Computed values

Within DFT (r2SCAN), the (001) surface plane of LaNiAu₂ intermetallic (Cmcm, #63) (15.0 Å thick film) is found to have a mean distance to the nearest neighbour of 2.670 Å, a distance between the film's outermost nuclei of 14.00 Å and a shortest distance between two atoms of 2.587 Å.